Simulation summary

## WMoTe2Se2 (space group P-6m2), absolute temperature 600 K
r2SCAN+rVV10 results
50% thermal conductivity accumulation frequency at 100 nm grain size: 71 cm⁻¹
90% thermal conductivity accumulation frequency at 100 nm grain size: 111 cm⁻¹

## La2GeO4(CO3) (space group P-1), absolute temperature 300 K
DFT (r2SCAN) results
50% thermal conductivity accumulation frequency at 100 nm grain size: 62 cm⁻¹
90% thermal conductivity accumulation frequency at 100 nm grain size: 235 cm⁻¹

## BiCu3S4 (space group I-42m), at 300 K
DFT (r2SCAN) results
50% thermal conductivity accumulation frequency at 100 nm grain size: 44 cm⁻¹
90% thermal conductivity accumulation frequency at 100 nm grain size: 112 cm⁻¹

## K4ZrTe4 (space group P4_2/nmc), absolute temperature 300 K
r2SCAN+rVV10 results
50% thermal conductivity accumulation frequency at 100 nm grain size: 22 cm⁻¹
90% thermal conductivity accumulation frequency at 100 nm grain size: 57 cm⁻¹

## SrCaO2 (space group P4/mmm), absolute temperature 300 K
DFT (r2SCAN) results
50% thermal conductivity accumulation frequency at 100 nm grain size: 105 cm⁻¹
90% thermal conductivity accumulation frequency at 100 nm grain size: 257 cm⁻¹

## Cs3LaY2S6 (space group C2/m), absolute temperature 300 K
r2SCAN+rVV10 results
50% thermal conductivity accumulation frequency at 100 nm grain size: 53 cm⁻¹
90% thermal conductivity accumulation frequency at 100 nm grain size: 138 cm⁻¹

## AgScSnS4 (space group Imma), absolute temperature 600 K
DFT (r2SCAN) results
50% thermal conductivity accumulation frequency at 100 nm grain size: 41 cm⁻¹
90% thermal conductivity accumulation frequency at 100 nm grain size: 204 cm⁻¹

## Sr3P4O13 (space group P-1), at 300 K
DFT (r2SCAN) results
50% thermal conductivity accumulation frequency at 100 nm grain size: 62 cm⁻¹
90% thermal conductivity accumulation frequency at 100 nm grain size: 312 cm⁻¹

## Ba2CuScO4 (space group P4/mmm), at 300 K
DFT (r2SCAN) results
50% thermal conductivity accumulation frequency at 100 nm grain size: 109 cm⁻¹
90% thermal conductivity accumulation frequency at 100 nm grain size: 356 cm⁻¹

## Li2Ba2US5 (space group C2/m), absolute temperature 600 K
DFT (r2SCAN) results
50% thermal conductivity accumulation frequency at 100 nm grain size: 47 cm⁻¹
90% thermal conductivity accumulation frequency at 100 nm grain size: 149 cm⁻¹

## Ca3Mg2Fe(CO3)6 (space group P-1), absolute temperature 300 K
r2SCAN+U results
50% thermal conductivity accumulation frequency at 100 nm grain size: 87 cm⁻¹
90% thermal conductivity accumulation frequency at 100 nm grain size: 199 cm⁻¹

## Cu3AsS4 (space group P-43m), absolute temperature 300 K
DFT (r2SCAN) results
50% thermal conductivity accumulation frequency at 100 nm grain size: 59 cm⁻¹
90% thermal conductivity accumulation frequency at 100 nm grain size: 126 cm⁻¹

## Ba5Ti2N6 (space group P-1), absolute temperature 600 K
DFT (r2SCAN) results
50% thermal conductivity accumulation frequency at 100 nm grain size: 42 cm⁻¹
90% thermal conductivity accumulation frequency at 100 nm grain size: 397 cm⁻¹

## CuGePS (space group R3m), absolute temperature 300 K
DFT (r2SCAN) results
50% thermal conductivity accumulation frequency at 100 nm grain size: 81 cm⁻¹
90% thermal conductivity accumulation frequency at 100 nm grain size: 138 cm⁻¹

## Ba2LuInSe5 (space group Cmc2_1), absolute temperature 600 K
r2SCAN+rVV10 results
50% thermal conductivity accumulation frequency at 100 nm grain size: 40 cm⁻¹
90% thermal conductivity accumulation frequency at 100 nm grain size: 96 cm⁻¹

## hexagonal indium manganite (space group P6_3cm), absolute temperature 300 K
r2SCAN+U results
50% thermal conductivity accumulation frequency at 100 nm grain size: 82 cm⁻¹
90% thermal conductivity accumulation frequency at 100 nm grain size: 230 cm⁻¹

## Rb2Zn3O4 (space group C2/c), at 300 K
DFT (r2SCAN) results
50% thermal conductivity accumulation frequency at 100 nm grain size: 52 cm⁻¹
90% thermal conductivity accumulation frequency at 100 nm grain size: 199 cm⁻¹

## ZrVSi2O7 (space group C2), absolute temperature 300 K
r2SCAN+U results
50% thermal conductivity accumulation frequency at 100 nm grain size: 93 cm⁻¹
90% thermal conductivity accumulation frequency at 100 nm grain size: 296 cm⁻¹

## swedenborgite (NaBe4SbO7), absolute temperature 600 K
DFT (r2SCAN) results
50% thermal conductivity accumulation frequency at 100 nm grain size: 182 cm⁻¹
90% thermal conductivity accumulation frequency at 100 nm grain size: 557 cm⁻¹

## K2NaGaP2 (space group Ibam), absolute temperature 300 K
r2SCAN+rVV10 results
50% thermal conductivity accumulation frequency at 100 nm grain size: 60 cm⁻¹
90% thermal conductivity accumulation frequency at 100 nm grain size: 148 cm⁻¹

## palmierite-type tribarium phosphate, absolute temperature 600 K
DFT (r2SCAN) results
50% thermal conductivity accumulation frequency at 100 nm grain size: 56 cm⁻¹
90% thermal conductivity accumulation frequency at 100 nm grain size: 244 cm⁻¹

## Ba2CoNbO6 (space group I4/mmm), absolute temperature 600 K
r2SCAN+U results
50% thermal conductivity accumulation frequency at 100 nm grain size: 109 cm⁻¹
90% thermal conductivity accumulation frequency at 100 nm grain size: 296 cm⁻¹

## ZrOSe (space group P213), at 300 K
DFT (r2SCAN) results
50% thermal conductivity accumulation frequency at 100 nm grain size: 81 cm⁻¹
90% thermal conductivity accumulation frequency at 100 nm grain size: 168 cm⁻¹

## Ba2AgAlS4 (space group P21/c), at 300 K
r2SCAN+rVV10 results
50% thermal conductivity accumulation frequency at 100 nm grain size: 36 cm⁻¹
90% thermal conductivity accumulation frequency at 100 nm grain size: 180 cm⁻¹